DFT results

compound & symmetry & method & result \\
\hline
ScH2I & Cmc21 & r²SCAN+rVV10 & volume of the unit cell (Z = 4) 297.3 Å³ \\
HfPd$_2$Si$_4$Zr & #6 & WC & volume of the unit cell (8 atoms) 128.5 Å³ \\